Simulation summary

β-Ca2(SO4)2·H2O by DFT-r2SCAN → hole mass (along c) 38 m_e
AgZnAsS3 [Cc] by DFT-r2SCAN → hole mass (along c) 0.72 m_e, hole mass (along b) 2.2 m_e, hole mass (normal to the bc plane) 2.2 m_e
Tl2AgGdI6 [P-3] by r²SCAN+rVV10 → hole mass (in the ab plane) 0.89 m_e, hole mass (along c) 1.2 m_e
C9H11AlN2 [#12] by r²SCAN+rVV10 → hole mass (along b) 1.5 m_e, hole mass (normal to the bc plane) 1.9 m_e, hole mass (along c) 3.7 m_e
IK5O6 [#12] by DFT-r2SCAN → hole mass (at 3° from [10−1]) 8.5 m_e, hole mass (along [101]) 11 m_e, hole mass (along b) 26 m_e
In2Li2Se6Si [#9] by r²SCAN+rVV10 → hole mass (at 9° from [10−1]) 1.0 m_e, hole mass (along b) 1.1 m_e, hole mass (at 10° from [101]) 1.9 m_e
Br6MgTlV [#5] by r²SCAN+U+rVV10 → hole mass (at 5° from the normal to the ab plane) 1.4 m_e, hole mass (at 5° from a) 2.2 m_e, hole mass (along b) 6.0 m_e
CsI3Sn [#62] by r²SCAN+rVV10 → hole mass (along b) 0.092 m_e, hole mass (along c) 0.12 m_e, hole mass (along a) 0.13 m_e
C6H9ClN2O6P2 [P-1] by r²SCAN+rVV10 → hole mass (at 14° from [1−11]) 2.9 m_e, hole mass (at 18° from [10−1]) 7.3 m_e, hole mass (at 17° from the normal to the ac plane) 24 m_e
NiO6TeTi [#163] by r²SCAN+U → hole mass (in the ab plane) 6.3 m_e, hole mass (along c) 1.9 m_e
K2NpS6Tl3 [#12] by r²SCAN+rVV10 → hole mass (at 3° from the normal to the ab plane) 0.89 m_e, hole mass (along b) 1.9 m_e, hole mass (at 3° from a) 4.3 m_e
Fe4Nb2O9 [#9] by r²SCAN+U → hole mass (at 5° from a) 14 m_e, hole mass (along b) 19 m_e, hole mass (at 5° from the normal to the ab plane) 41 m_e
C8H12Cl4N4S2Zn [P-1] by r²SCAN+rVV10 → hole mass (at 20° from [1−10]) 1.5 m_e, hole mass (at 5° from c) 3.6 m_e, hole mass (at 18° from [110]) 6.2 m_e
Ba2HgO2Br2 [C2/m] by r²SCAN+rVV10 → hole mass (at 8° from a) 2.7 m_e, hole mass (along b) 6.5 m_e, hole mass (at 8° from the normal to the ab plane) 16 m_e
C13H18N2O5 [#4] by r²SCAN+rVV10 → hole mass (at 2° from [10−1]) 28 m_e
ZrCl4 [Pca21] by r²SCAN+rVV10 → hole mass (along b) 2.9 m_e, hole mass (along c) 8.8 m_e, hole mass (along a) 40 m_e
HAsTeO5 [P21/c] by r²SCAN+rVV10 → hole mass (at 9° from the normal to the bc plane) 1.3 m_e, hole mass (along b) 3.1 m_e, hole mass (at 9° from c) 12 m_e
AuAsOS [P21] by DFT-r2SCAN → hole mass (along b) 2.7 m_e, hole mass (at 5° from a) 3.0 m_e, hole mass (at 5° from the normal to the ab plane) 6.4 m_e
FeO6PdPt2 [#65] by r²SCAN+U → hole mass (along c) 0.51 m_e, hole mass (along b) 12 m_e, hole mass (along a) 19 m_e
ClNRa2 [#166] by r²SCAN+rVV10 → hole mass (in the ab plane) 1.6 m_e, hole mass (along c) 2.1 m_e
Ag2F4K [#15] by DFT-r2SCAN → hole mass (at 21° from the normal to the bc plane) 21 m_e, hole mass (along b) 22 m_e
AlI4Na [#62] by r²SCAN+rVV10 → hole mass (along c) 1.4 m_e, hole mass (along b) 2.0 m_e, hole mass (along a) 6.1 m_e
LiPaPdTe3 [#11] by r²SCAN+rVV10 → hole mass (at 3° from the normal to the bc plane) 0.21 m_e, hole mass (at 3° from c) 2.5 m_e, hole mass (along b) 2.6 m_e
C3H10N2O2 [Pna21] by r²SCAN+rVV10 → hole mass (along c) 4.0 m_e, hole mass (along b) 5.0 m_e